OFR2 gives gamma-TiAl in P4/mmm a rigidity modulus μ of the isotropic aggregate of 78.0 GPa, an E_iso of 193 GPa, an isotropic transverse contraction ratio of 0.239, an elastic tensor component C11 of 220 GPa, an elastic tensor component C12 of 62.0 GPa and an elastic tensor component C13 of 89.5 GPa. Experimentally, TiAl (γ, P4/mmm) has a shear modulus of 75.7 GPa (298 K), a Young's modulus of 170 GPa (298 K, approximate) and a Poisson's ratio of 0.238.
DFT (r2SCAN) predicts that MgNiAs in Pnma has a magnitude of the Ni quadrupole coupling constant of 12.7 MHz, a max. NQR freq. (Ni) of 6.36 MHz, a principal EFG component Vzz at the As site of 1.80 ×10²¹ V/m², an As quadrupolar asymmetry parameter ηQ of 0.57, a magnitude of the As quadrupole coupling constant of 13.5 MHz and a max. NQR freq. (As) of 7.11 MHz.